Computed values

monoclinic Li₂MnAs₂O₇ (space group C2/c, monoclinic)
functional: r2SCAN
magnetic moment: 0.00 μB/formula unit

tetragonal NaTa₁₂Nb₄W₅Te₂ (space group P4/mmm, tetragonal)
functional: r2SCAN
total magnetic moment: 0.00 μB/formula unit

tetragonal FePt₂Au (space group P4/mmm, tetragonal)
functional: WC
remark: not the ground state
total magnetic moment: 3.97 μB per formula unit

triclinic Ba₃₂Ga₁₂O (space group P1, triclinic)
functional: r2SCAN+rVV10
total magnetic moment per formula unit: 2.28 μ_B

cubic VGe₃ (space group Pm-3n, cubic)
functional: r2SCAN
remark: another spin order may be lower
magnetic moment: 1.94 μB per formula unit

tetragonal Cu₂CdSnO₄ (space group P4mm, tetragonal)
functional: vdW-DF-C09
remark: doubtful
net magnetic moment: 0.00 μB per formula unit

hexagonal NdCuSi (space group P6₃/mmc, hexagonal)
functional: r2SCAN
remark: other calculations of this phase find no net moment
net moment per formula unit: 3.08 μB

GdInS2 (space group R-3m)
functional: PBEsol+SOC
remark: another spin order may be lower
magnetic moment: 6.95 μB/formula unit

cubic MnPuF₆ (space group Fm-3m, cubic)
functional: r2SCAN+U
total magnetic moment: 9.00 μB per formula unit

cubic PmTmMg₂ (space group Fm-3m, cubic)
functional: r2SCAN
remark: 4f moments left out
magnetic moment: 0.00 μB per formula unit

monoclinic Ca₂Ir₂PdSi (space group C2/m, monoclinic)
functional: r2SCAN
net magnetic moment: 0.00 μB per formula unit

trigonal InCdTiCl₆ (space group P312, trigonal)
functional: PBEsol0
remark: another spin order may be lower
total spin moment: 1.00 μB per formula unit

Sn12Ge11TeO48 (space group P1)
functional: B3LYP
magnetic moment: 0.00 μB per formula unit

NiCrF5 (space group C2/c)
functional: r2SCAN
remark: other calculations of this phase find no net moment
total spin moment per formula unit: 5.00 μB

rhombohedral BiCr₂FeO₆ (space group R3, rhombohedral)
functional: PBE+U
remark: another spin order may be lower
total spin moment: 1.0 μB per formula unit

triclinic CsFePO₅ (space group P-1, triclinic)
functional: r2SCAN+U
net magnetic moment: 0.00 μB per formula unit

Li6Zn2P (space group P-3m1)
functional: r2SCAN
total magnetic moment per formula unit: 0.00 μB

Cs2TeO3 (space group P63cm)
functional: r2SCANh
total magnetic moment per formula unit: 0.00 μB

Tl2Ta3NbO11 (space group C2221)
functional: r2SCAN
magnetic moment per formula unit: 0.00 μB

trigonal LiAsTeO₆ (space group P-31c, trigonal)
functional: r2SCAN
net moment per formula unit: 0.00 μB

Ni(OH)2 (space group P-3m1)
functional: r2SCAN
net magnetic moment: 0.00 μB/formula unit

tetragonal Mn₂Co₄AlSi (space group P4/mmm, tetragonal)
functional: r2SCAN
total magnetic moment per formula unit: 9.01 μ_B

Tm3Mg5Ir8 (space group Pm-3m)
functional: r2SCAN
remark: 4f moments left out
magnetic moment per formula unit: 0.00 μB

NaNb3N4 (space group P63/mmc)
functional: r2SCAN
magnetic moment: 0.00 μB per formula unit

triclinic HfTa₉O₂₅ (space group P-1, triclinic)
functional: r2SCAN
remark: the magnetic order is undecided
magnetic moment: 0.89 μB per formula unit

VCo2Sn (space group Fm-3m)
functional: SCAN
net moment per formula unit: 3.0 μB

rhombohedral Pb₄HgTe₅ (space group R-3m, rhombohedral)
functional: r2SCAN+rVV10
net magnetic moment: 0.00 μB/formula unit

rhombohedral BaGdO₃ (space group R-3c, rhombohedral)
functional: r2SCAN+rVV10
magnetic moment per formula unit: 6.0 μB

MnRh16Pt7 (space group Cm)
functional: r2SCAN
net moment: 0.00 μB/formula unit

trigonal ScGeAsO₆ (space group P312, trigonal)
functional: r2SCAN+rVV10
total spin moment: 0.00 μB/formula unit

ScVO2F2 (space group C2/c)
functional: r2SCAN
remark: another spin order may be lower
total spin moment per formula unit: 2.00 μB

Bi2MgSnO6 (space group R3)
functional: r2SCAN
net magnetic moment: 0.00 μB per formula unit